Simulation summary

## ScAgSn2 in P4/mmm
DFT-LDA results
cell volume per atom: 20.3 Å³/atom

## ordered In0.5Al0.5BO3 in #148, at T = 300 K
r2SCAN meta-GGA results
κ_ph ∥ a: 20 W/mK
b-axis lattice thermal conductivity: 20 W/mK
κ_L,c: 17 W/mK

## KBrCl in #12
r2SCAN+rVV10 results
E_form: -1.52 eV/atom

## LiScNiPb in F-43m
DFT (PBEsol) results
lowest zone-center optical phonon frequency (negative if imaginary): 151.6 cm⁻¹
birefringence (n_e − n_o): 0.000

## LiCo2IO6 in R3
HSE06 hybrid DFT results
computed VBM–CBM gap: 2.22 eV

## Tl6WO12 in #148
r2SCAN shifted to the HSE06 gap results
real part of the refractive index at 589 nm with the electric field perpendicular to c: 2.83
refractive index at 589 nm for light polarized along c: 2.76

## BaZr0.5Sn0.5O3/BiYO3 heterojunction on a (001) BaZr0.75Hf0.25O3 substrate
a dielectric-dependent hybrid + spin-orbit coupling results
remark: this method failed a lab check: barrier for electrons
conduction band step from the first layer to the second layer: -1.380 eV

## TiSnO4 in #65
r2SCAN meta-GGA results
mass density: 5.67 g/cm^3
energy above the lowest-energy combination of other phases: 25 meV/atom
cohesive energy per atom: 5.79 eV/atom

## Ba4PdAu2 in #12
r2SCAN meta-GGA results
mean Ba Bader volume: 37.5 Å³
mean Pd Bader volume: 43.8 Å³
mean Au Bader volume: 46.2 Å³

## body-centered tetragonal lithium boron nitride
r2SCAN meta-GGA results
E_form: -0.96 eV/atom
measured: Li3BN2 (phase not stated): formation enthalpy = -534.5 kJ/mol (298 K, oxide melt solution calorimetry)

## MgMo4Ir5 in #123
DFT (PBEsol) results
density of electronic states g(E) within roughly 0.2 eV on either side of the Fermi level: 0.542 states/eV per atom
modulus of rigidity (Hill average): 158.1 GPa
Hill-averaged Young's modulus: 397.7 GPa
elastic stiffness coefficient c11: 569.6 GPa
elastic stiffness coefficient c12: 85.62 GPa
elastic stiffness coefficient c13: 194.3 GPa

## C14H12CdO8S in #13
r2SCAN+rVV10 results
stiffness matrix element C11: 30.3 GPa
stiffness matrix element C12: 14.4 GPa
stiffness matrix element C13: 16.9 GPa
stiffness matrix element C22: 23.0 GPa
stiffness matrix element C23: 13.2 GPa
stiffness matrix element C33: 31.3 GPa

## ordered CuGaSe0.5S1.5 in #5, S antisite on the Se site, growth conditions giving the lowest defect formation energy
r2SCAN with HSE06 band edges results
midgap formation energy: -0.01 eV

## Hf2NbSnS8 in #10
rVV10 results
density of electronic states g(E) within roughly 0.4 eV on either side of the Fermi level: 0.277 states/eV per atom
modulus of rigidity (Hill average): 23.80 GPa
Hill-averaged Young's modulus: 59.22 GPa
ν_H: 0.244

## Na2LiY2B3N6 in Pn-3m
r2SCAN meta-GGA results
E_form: -1.17 eV/atom

## K2SeSO5 in #1
DFT (PBEsol) results
remark: without LO-TO splitting
highest Γ-point phonon frequency: 1087 cm⁻¹